Computed values

According to revPBE, Cu3Au-type PtNi3 has a volume of the unit cell of 49.69 Å³, a number of atoms in the cell of 4 and a volume per atom of 12.42 Å³.